Simulation summary

crystal & space group & case & functional & remark & result \\
\hline
Bi2Se2S & R3m, no. 160 & temp. 300 K & r2SCAN+rVV10 & - & intragrain lattice thermal conductivity along a for a grain size of 100 nm 1.9 W m⁻¹ K⁻¹; κL along b in a single 100 nm grain 1.9 W m⁻¹ K⁻¹; lattice contribution to the thermal conductivity along c within one grain of size 100 nm 0.34 W m⁻¹ K⁻¹ \\
Ti2SiGe & Pm & - & hybrid DFT (HSE06) & - & theoretical band gap 0.00 eV \\
Ag6Au5Ga & Immm, no. 71 & - & DFT (r2SCAN) & - & Fermi-level DOS projected onto Ag 4d orbitals (per eV per Ag atom) 0.048; Fermi-level DOS projected onto Au 5d orbitals (per eV per Au atom) 0.081; Fermi-level DOS projected onto Ga 4s orbitals (per eV per Ga atom) 0.15; Fermi-level DOS projected onto Ga 4p orbitals (per eV per Ga atom) 0.50 \\
NiMoO3 & R-3, no. 148 & ε_biax = +2% in the (0001) plane, all other strains zero & DFT (PBEsol) & without LO-TO splitting & highest Γ-point phonon frequency 586 cm-1 \\
gamma-silicon nitride & - & Al(Si) defect, 8a site at x = 0.12, y = 0.12, z = 0.12, growth conditions giving the lowest defect formation energy & r2SCAN with HSE06 band edges & - & formation energy in the +1 charge state with the Fermi level at the valence band maximum 2.93 eV; formation energy in the 0 charge state with the Fermi level at the valence band maximum 2.95 eV; formation energy in the -1 charge state with the Fermi level at the valence band maximum 3.35 eV \\
MnZn12 & Im-3, no. 204 & - & hybrid DFT (HSE06) & doubtful: it includes the strain energy of another functional's geometry & formation energy from the elements 0.09 eV atom⁻¹ \\
silver titanate(11-1) surface & C2/c, no. 15 & - & DFT (r2SCAN) & - & surface energy γ 0.68 J m-2 \\
gallium nitride & - & (Be(Ga)–Li(Ga)) defect complex & hybrid DFT (HSE06) & the host may rearrange around Be_Ga–Li_Ga(+1) & spin magnetic moment in the +1 charge state 2 Bohr magnetons \\
NaCdSbTe3 & P21/m, no. 11 & - & r2SCAN+rVV10 & - & mean Na Bader volume 11.2 Å3; mean Cd Bader volume 22.0 Å3; mean Sb Bader volume 25.5 Å3; mean Te Bader volume 45.2 Å3 \\
Ba4B11O20F & Cmc21 & - & r2SCAN+D4 & - & formation energy from the elements -2.92 eV atom⁻¹ \\
β-yttrium pyrosilicate & C2/m, no. 12 & temp. 300 K & DFT (r2SCAN) & - & median free path ℓ of the phonons that carry heat 39 nm; v_median of heat-carrying phonons 3.6 km s⁻¹; median phonon lifetime (heat-carrying modes) 9.3 ps \\
Ag2MgSnS4 & I-4, no. 82 & - & r2SCAN shifted to the HSE06 gap & - & ordinary refractive index at 589 nm 2.68; refractive index for 589 nm light polarised parallel to the c-axis 2.63 \\
Pa-3 PdSb2(111) on Fm-3m Cu(111), fit 3 & - & - & r2SCAN+rVV10 & - & shortest film–substrate distance 2.38 angstrom; Φ(film) − Φ(substrate) -0.399 eV \\
VRuNiAu & Pmmm, no. 47 & with the lattice vectors of VRuPtAu & WC & doubtful & electronic density of states near the Fermi level (within about 0.2 eV) 0.971 states/eV per atom; average band velocity magnitude at EF 2.394 10⁵ m/s; spin polarization near the Fermi level 62.21 %; maximum atom-resolved spin moment 1.042 Bohr magnetons \\
amorphous Al19.3Ti14.8Sc3O63 & - & - & r2SCAN with HSE06's shift & a learned potential made the glass & theoretical Tauc band gap 4.218 eV; refractive index at 633 nm 2.033 \\
CaIr2P2 & P3221 & Ir vacancy, site 3b at 0.49 0 1/6, in the growth that favours it most & r2SCAN with HSE06 band edges & - & formation energy in the -1 charge state with the Fermi level at the valence band maximum 1.84 eV \\
NbMnCo2 & Fm-3m, no. 225 & - & DFT (r2SCAN) & - & magnetization 1.33 T; spin polarization P at the Fermi energy 87 % \\
Nb3Mo3AlSn & R3 & (21-31) surface & DFT (r2SCAN) & - & surface energy γ 2.47 J m-2 \\
ordered ZnGa0.5Al1.5 & P63/mmc, no. 194 & - & optB86b-vdW & - & mean atomic volume 16.1 Å³/atom \\
La6RhGe2S14 & P1, no. 1 & - & DFT (r2SCAN) & - & elastic modulus c45 0.4 GPa; elastic modulus c46 -1.0 GPa; elastic modulus c56 0.4 GPa \\
LiTlMnI4 & I-4, no. 82 & - & r2SCAN+U+rVV10 & - & theoretical band gap 3.22 eV \\
Sc4Zr & C2/m, no. 12 & Hf(Sc) defect, site fraction 1/24 & AM05 & doubtful: it includes the strain energy of another functional's geometry & substitutional energy 0.09 eV \\
MnFeSi & P-62m, no. 189 & - & DFT (r2SCAN) & - & shear modulus 87.2 GPa; E-modulus 223 GPa; lateral contraction ratio ν 0.28; calculated density 6.36 g/cm3; hydrostatic bulk modulus 167 GPa; universal anisotropy 0.83 \\
Cs2GaH3P4O14 & P21/c, no. 14 & - & DFT (r2SCAN) & - & bulk modulus 30 GPa \\
Hf2RuPdSb2 & I-42d, no. 122 & - & DFT (r2SCAN) & - & me* 0.83 mₑ \\
CaPtP & Pmc21 & - & HSE06 with spin–orbit coupling & - & intrinsic thermopower at 300 K -21 μV/K; intrinsic thermopower at 600 K -20 μV/K; intrinsic thermopower at 900 K -27 μV/K \\
YZr11 & P6/mmm & - & DFT (r2SCAN) & - & unscreened Drude plasma frequency ħω_p 2.74 eV; lowest bulk plasmon energy 15.85 eV; plasmonic quality factor −ε1/ε2 at 633 nm 0.16; solar absorptance of an opaque sample 37 %; visible light transmission (VLT) through a 10 nm film 20 %; hyperbolic spectral bandwidth Δ(ħω) 0.00 eV \\
Li2CuBr4 & C2/m, no. 12 & - & r2SCAN shifted to the HSE06 gap & - & theoretical E_onset − Eg 0.14 eV; absorption threshold for vertical transitions at α = 10 μm⁻¹ 2.43 eV; direct absorption coefficient at 589 nm 0.00 per μm; photovoltaic efficiency limit of a 0.5 μm film from direct optical transitions 14.2 % \\
Ni5Al & Cmmm & - & DFT (r2SCAN) & - & μ_Al -0.04 Bohr magnetons \\
Na5CeS4 & Immm, no. 71 & - & r2SCAN+rVV10 & - & splitting between the top valence band and the next same-spin band 1.74 eV; ΔE to VB top of opposite spin 1.74 eV \\
Sr3Rh4Pb13 & Pm-3n & - & DFT (r2SCAN) & - & absorptive part of the interband relative permittivity at 3 eV 15; absorptive part of the interband relative permittivity at 5 eV 5.9 \\
Pd2PtAu8 & C2/m, no. 12 & - & DFT (r2SCAN) & - & formation energy from the elements -0.05 eV atom⁻¹ \\